| Compound | Symmetry | Case | Theory | Remark | Result |
|---|---|---|---|---|---|
| Mg$_{3}$CoCl$_{8}$ | R$\bar{3}$m, no. 166 | - | r2SCAN+U+rVV10 | - | Mg root mean square displacement (1D RMSD) at 298 K 0.124 Å; Co root mean square displacement (1D RMSD) at 298 K 0.121 Å; Cl root mean square displacement (1D RMSD) at 298 K 0.120 Å |
| Ca$_{2}$BiTaO$_{6}$ | P2$_{1}$/m, no. 11 | - | r2SCAN | - | mean Bader charge on calcium atoms 1.60 e; mean Bader charge on bismuth atoms 1.92 e; mean Bader charge on tantalum atoms 2.98 e; mean Bader charge on oxygen atoms -1.35 e |
| LuTi$_{2}$TaO$_{8}$ | I$\bar{4}$m2, no. 119 | - | HSE06 | - | computed smallest direct gap 4.343 eV |
| C5H4O2 | Pna21 | - | r2SCAN+rVV10 | - | d$_{NN}$(C–H) 1.08 Å; d$_{NN}$(C–O) 1.22 Å |
| CaNiGeSi$_{2}$ | I4mm, no. 107 | - | r2SCAN | - | real part of the dielectric function at 633 nm 4.1; ε$_{2}$ at 633 nm 19 |
| Ba4In6O13 | Iba2 | - | r2SCAN | - | computed E$_{g}$ 0.88 eV |
| Tl$_{2}$Sn$_{3}$Se$_{6}$ | C2/m, no. 12 | - | r2SCAN+rVV10 | - | d$_{NN}$(Sn–Se) 2.75 Å; d$_{NN}$(Tl–Se) 3.18 Å |
| Sr3CaMn2FeO10 | I4mm | - | r2SCAN+U | - | mean Bader charge on strontium atoms 1.61 e; mean Bader charge on calcium atoms 1.60 e; mean Bader charge on manganese atoms 2.00 e; mean Bader charge on iron atoms 1.97 e; mean Bader charge on oxygen atoms -1.24 e |
| GaSiO$_{3}$ | P$\bar{3}$1m, no. 162 | - | r2SCAN | - | maximum phonon frequency 943 1/cm; frequency of the uppermost LO branch as q → 0 942 1/cm; centroid of the phonon DOS 489 1/cm; Θ$_{D}$ from the first moment of the phonon DOS 939 K; largest gap in the vibrational density of states (VDOS) 0 1/cm; phonon zero-point energy E$_{ZP}$ 91.0 meV atom⁻¹ |
| YB | Cmcm | - | r2SCAN+rVV10 | - | ρλ figure of merit along the worst transport axis 17.2 ×10⁻¹⁶ Ω m² |
| CaMg$_{9}$Ni$_{3}$ | C2/m, no. 12 | - | r2SCAN | - | DOS at the Fermi level 0.49 per eV per atom |
| Pb$_{3}$SnSe$_{2}$Te$_{2}$ | P4/mmm, no. 123 | [110] axis strained uniaxially by -1.5% | PBEsol | - | V/N 30.0 A^3/atom |
| ZrPt$_{3}$Ge$_{2}$Si$_{2}$ | Pm, no. 6 | same cell size and shape as ZrNi$_{3}$Ge$_{2}$Si$_{2}$ | mBEEF | - | DOS within ~0.2 eV of E$_{F}$ 0.390 states/eV per atom |
| Na$_{3}$CrF$_{6}$ | P2$_{1}$/c, no. 14 | - | r2SCAN+U | - | F$_{vib}$(50 K) 49 meV atom⁻¹; F$_{vib}$(100 K) 47 meV atom⁻¹; F$_{vib}$(200 K) 35 meV atom⁻¹; F$_{vib}$(298 K) 13 meV atom⁻¹; F$_{vib}$(600 K) -92 meV atom⁻¹; F$_{vib}$(1000 K) -289 meV atom⁻¹ |
| Ni$_{2}$Sb$_{3}$Te | Pm, no. 6 | - | r2SCAN | - | principal EFG component V$_{zz}$ at the Te site -12.1 ×10²¹ V/m²; Te quadrupolar asymmetry parameter η$_{Q}$ 0.77 |
| Ba$_{3}$Sb$_{2}$S$_{7}$ | C2/c, no. 15 | H at an interstitial site (H$_{\mathrm{i}}$) | HSE06 | - | (+/−) level relative to the valence band maximum 1.36 eV; (+/−) level's depth below the conduction band minimum 1.43 eV |
| AgCuIn$_{2}$S$_{4}$ | I$\bar{4}$2m, no. 121 | - | r2SCAN + spin-orbit coupling | The undoped crystal's own electrons and holes change the coefficient by 10 μV/K or more up to 10¹⁹ per cm³ at 600 K and up to 10²⁰ at 900 K, and the second set's often at heavier doping and lower temperature too. Those values, of which some even have their sign reversed, hang on the gap, and on giving electrons and holes the same relaxation time. r2SCAN usually makes a gap too narrow. HSE06 gives these bands a gap of 1.09 eV | relaxation-time-normalized electrical conductivity of the undoped crystal at 300 K 0.0051 ×10¹⁸ per Ω m s; relaxation-time-normalized electrical conductivity of the undoped crystal at 600 K 0.25 ×10¹⁸ per Ω m s; relaxation-time-normalized electrical conductivity of the undoped crystal at 900 K 1.1 ×10¹⁸ per Ω m s |
| Rb$_{4}$LiSc$_{2}$CuP$_{4}$ | I222, no. 23 | - | r2SCAN+rVV10 | - | V/N 25.8 A^3/atom |
| CuAgB$_{2}$Se$_{4}$ | P$\bar{1}$, no. 2 | - | GAM | - | V/N 22.6 A^3/atom |
| TaNb7Mn16Sn8 | Pmm2 | (100) surface | r2SCAN | - | surface energy per unit area 1.41 J/m2 |
| BaNi2V2O8 | R-3 | at 300 K | r2SCAN+U | - | cutoff frequency for 50% of the phonon heat transport 57 1/cm; cutoff frequency for 90% of the phonon heat transport 215 1/cm |
| Ca$_{3}$Ga$_{3}$Sn$_{2}$O$_{12}$ | Ia$\bar{3}$d, no. 230 | - | r2SCAN | - | saturation magnetization 0.047 T; Fermi-level spin polarization -94 % |
| LiSrN | Pnma, no. 62 | - | r2SCAN | - | m*$_{DOS}$ (electrons) 0.27 m_e; N$_{C}$ (300 K) 3.6e+18 cm⁻³; energy difference between the first and second conduction bands 1.30 eV; effective mass (holes) 2.8 m_e; density of states effective mass of holes 6.3 m_e; N$_{v}$ at 300 K 3.9e+20 cm⁻³ |
| ZrFe$_{3}$ | P6$_{3}$/mmc, no. 194 | - | r2SCAN | - | saturation magnetization 1.23 T; Fermi-level spin polarization -3 % |